SnGe (space group P63mc) was studied in GFN1-xTB (tight binding), where its volume of the unit cell equals 113.1 Å³, its number of formula units Z equals 2 and its volume per atom equals 28.27 Å³.

Within rev-vdW-DF2, PbGe2C (space group P3m1) is found to have a volume of the unit cell of 77.52 Å³ and a number of atoms in the cell of 4.